{"compound": "Pb2(SO4)F2 (lead fluoride sulfate)", "space_group": "C2/c", "system": "(001) face, terminated by Pb over O", "method": "r²SCAN", "outward relaxation of surface Pb atoms relative to the slab center [Å]": -0.23}